First-principles data

compound & space group & theory & result & lab value \\
\hline
Ni7Au & Fm-3m & r2SCAN & ΔE$_{hull}$ 99 meV/atom; crystal binding energy relative to isolated atoms 4.40 eV/atom; Fermi-level density of states 1.17 per eV per atom; unrenormalised electronic heat capacity coefficient 22.08 mJ/(mol K²); mass density 11 g/cm3; energy of formation including the spin-orbit interaction 0.085 eV/atom & - \\
trigonal Ba$_{3}$CuFe$_{2}$O$_{9}$ & No. 164 & r2SCAN+U & ΔE$_{hull}$ 100 meV/atom; Fermi-level density of states 0.38 per eV per atom; unrenormalised electronic heat capacity coefficient 13.3 mJ/(mol K²); mass density 6.54 g/cm3 & - \\
cubic ZrVZn$_{4}$ & No. 216 & r2SCAN & ΔE$_{hull}$ 0.0 meV/atom; crystal binding energy relative to isolated atoms 2.97 eV/atom; Fermi-level density of states 0.36 per eV per atom; unrenormalised electronic heat capacity coefficient 5.04 mJ/(mol K²); mass density 7.30 g/cm3 & - \\
monoclinic Co$_{2}$Ni$_{3}$ & No. 12 & r2SCAN & ΔE$_{hull}$ 110 meV/atom; crystal binding energy relative to isolated atoms 4.59 eV/atom; Fermi-level density of states 0.99 per eV per atom; unrenormalised electronic heat capacity coefficient 11.60 mJ/(mol K²); mass density 9.06 g/cm3 & Co0.4Ni0.6 (alloy, Fm-3m): density = 9 g/cm³ (film, electrodeposited) \\
Hf2CCl2 & P-3m1 & r2SCAN+rVV10 & ΔE$_{hull}$ 0.0 meV/atom; crystal binding energy relative to isolated atoms 6.47 eV/atom; Fermi-level density of states 0.22 per eV per atom; unrenormalised electronic heat capacity coefficient 2.55 mJ/(mol K²); mass density 8.25 g/cm3; energy of formation including the spin-orbit interaction -1.726 eV/atom & - \\
orthorhombic Sc$_{6}$Ir$_{5}$Ga & No. 71 & r2SCAN & ΔE$_{hull}$ 13 meV/atom; crystal binding energy relative to isolated atoms 6.25 eV/atom; Fermi-level density of states 0.18 per eV per atom; unrenormalised electronic heat capacity coefficient 5.2 mJ/(mol K²); mass density 10.67 g/cm3; energy of formation including the spin-orbit interaction -1.022 eV/atom & - \\
LaMgIr & Pnma & r2SCAN & ΔE$_{hull}$ 0.0 meV/atom; crystal binding energy relative to isolated atoms 4.91 eV/atom; Fermi-level density of states 0.49 per eV per atom; unrenormalised electronic heat capacity coefficient 3.45 mJ/(mol K²); mass density 8.78 g/cm3; energy of formation including the spin-orbit interaction -0.633 eV/atom & - \\
tetragonal YMgAl$_{2}$ & No. 123 & r2SCAN & ΔE$_{hull}$ 79 meV/atom; crystal binding energy relative to isolated atoms 3.61 eV/atom; Fermi-level density of states 0.28 per eV per atom; unrenormalised electronic heat capacity coefficient 2.64 mJ/(mol K²); mass density 3.33 g/cm3 & - \\
orthorhombic Ba$_{3}$Ag$_{9}$In$_{2}$ & No. 71 & r2SCAN & ΔE$_{hull}$ 53 meV/atom; crystal binding energy relative to isolated atoms 2.85 eV/atom; Fermi-level density of states 0.47 per eV per atom; unrenormalised electronic heat capacity coefficient 15.5 mJ/(mol K²); mass density 7.64 g/cm3 & - \\
orthorhombic Ti$_{4}$VN & No. 36 & r2SCAN & ΔE$_{hull}$ 79 meV/atom; crystal binding energy relative to isolated atoms 5.35 eV/atom; Fermi-level density of states 0.73 per eV per atom; unrenormalised electronic heat capacity coefficient 10.32 mJ/(mol K²); mass density 4.85 g/cm3 & - \\
tetragonal V$_{2}$WRu & No. 123 & r2SCAN & ΔE$_{hull}$ 19 meV/atom; crystal binding energy relative to isolated atoms 6.16 eV/atom; Fermi-level density of states 0.42 per eV per atom; unrenormalised electronic heat capacity coefficient 4.00 mJ/(mol K²); mass density 11.59 g/cm3; energy of formation including the spin-orbit interaction -0.255 eV/atom & - \\
monoclinic Ba$_{3}$Mg$_{2}$Au$_{4}$ & No. 12 & r2SCAN & ΔE$_{hull}$ 40 meV/atom; crystal binding energy relative to isolated atoms 3.25 eV/atom; Fermi-level density of states 0.68 per eV per atom; unrenormalised electronic heat capacity coefficient 14.31 mJ/(mol K²); mass density 7.87 g/cm3; energy of formation including the spin-orbit interaction -0.672 eV/atom & - \\
tetragonal TaPt$_{3}$Al$_{2}$ & No. 123 & r2SCAN & ΔE$_{hull}$ 87 meV/atom; crystal binding energy relative to isolated atoms 6.25 eV/atom; Fermi-level density of states 0.54 per eV per atom; unrenormalised electronic heat capacity coefficient 7.68 mJ/(mol K²); mass density 15.2 g/cm3; energy of formation including the spin-orbit interaction -0.862 eV/atom & - \\
orthorhombic ZrCoAl & No. 62 & r2SCAN & ΔE$_{hull}$ 43 meV/atom; crystal binding energy relative to isolated atoms 5.15 eV/atom; Fermi-level density of states 0.65 per eV per atom; unrenormalised electronic heat capacity coefficient 4.62 mJ/(mol K²); mass density 6.29 g/cm3 & - \\
monoclinic Y$_{3}$Au$_{2}$Zn$_{4}$ & No. 12 & r2SCAN & ΔE$_{hull}$ 16 meV/atom; crystal binding energy relative to isolated atoms 3.42 eV/atom; Fermi-level density of states 0.62 per eV per atom; unrenormalised electronic heat capacity coefficient 13.23 mJ/(mol K²); mass density 8.37 g/cm3; energy of formation including the spin-orbit interaction -0.654 eV/atom & - \\
orthorhombic Sc$_{3}$BC$_{3}$ & No. 63 & r2SCAN & ΔE$_{hull}$ 0.0 meV/atom; crystal binding energy relative to isolated atoms 6.55 eV/atom; Fermi-level density of states 0.17 per eV per atom; unrenormalised electronic heat capacity coefficient 2.73 mJ/(mol K²); mass density 3.50 g/cm3 & - \\